| compound | space group | theory | remark | total magnetic moment per formula unit [μB] |
|---|---|---|---|---|
| Cr3Al4 | I4/mmm | r2SCAN | other calculations of this phase find no net moment | 2.05 |